First-principles data

[SG4] VSb2 (I4/mcm): lowest optical phonon frequency at Γ (imaginary shown as negative) = 112.7 1/cm
[PET-OMat-S+D3(BJ) (machine-learned potential)] LiSr2AgO4 (P4/mmm): lowest optical phonon frequency at Γ (imaginary shown as negative) = 101.7 1/cm, average lattice thermal conductivity at 300 K = 5.392 W m⁻¹ K⁻¹, lattice thermal conductivity κ_⊥ (normal to c) at 300 K = 5.004 W m⁻¹ K⁻¹, c-axis lattice thermal conductivity at 300 K = 6.168 W m⁻¹ K⁻¹, mean phonon thermal conductivity κ_ph at 300 K, excluding phonon-isotope scattering = 5.440 W m⁻¹ K⁻¹
[SevenNet-0+D3(BJ) (machine-learned potential)] orthorhombic BaHf₂O₆Pb (Imm2): lowest optical phonon frequency at Γ (imaginary shown as negative) = -36.53 1/cm
[DFT-PBEsol] tetragonal Ca₂O₇SrTi₂ (I4/mmm), cell parameters taken from Ca₂SrHf₂O₇: lowest optical phonon frequency at Γ (imaginary shown as negative) = -230.5 1/cm, relative permittivity ε_r (electronic contribution, averaged over directions) = 5.479, direction-averaged n(0) = 2.341, birefringence (n_e − n_o) = -0.026
[MACE-MPA-0 (machine-learned potential)] HfZr2N (C2), +0.5% uniaxial strain along [100]: lowest optical phonon frequency at Γ (imaginary shown as negative) = 77.97 1/cm
[DFT-PBEsol] CdZnTe2 (Pmc21), +4.5% shear strain between [100] and [001]: lowest optical phonon frequency at Γ (imaginary shown as negative) = 29.53 1/cm
[rVV10] trigonal MoSe₃TeZr (P3m1): lowest optical phonon frequency at Γ (imaginary shown as negative) = 28.35 1/cm
[DFT-PBEsol] CaZn3W4O16 (P2): lowest optical phonon frequency at Γ (imaginary shown as negative) = 63.45 1/cm, relative permittivity ε_r (electronic contribution, averaged over directions) = 5.084, direction-averaged n(0) = 2.255
[DFT-PBEsol] rhombohedral Al₄C₃, +1.8% [0001]/[112̄0] shear strain: lowest optical phonon frequency at Γ (imaginary shown as negative) = 165.7 1/cm, relative permittivity ε_r (electronic contribution, averaged over directions) = 8.103, direction-averaged n(0) = 2.847 [experiment: unstrained Al4C3 (R-3m): refractive index = 2.7 (at 589 nm, single value)]
[DFT-r2SCAN] rhombohedral Be₃S₅Zn₂ (R3m): lowest optical phonon frequency at Γ (imaginary shown as negative) = 60.76 1/cm, relative permittivity ε_r (electronic contribution, averaged over directions) = 5.134, direction-averaged n(0) = 2.266, birefringence (n_e − n_o) = 0.022
[DFT-PBEsol] tetragonal AgH₃Na (I4/mmm): lowest optical phonon frequency at Γ (imaginary shown as negative) = 135.7 1/cm
[HSE06+D3(BJ)] hexagonal Ga₄SSe₃ (P6₃mc), biaxially strained by +1.2% in the (0001) plane: lowest optical phonon frequency at Γ (imaginary shown as negative) = 15.18 1/cm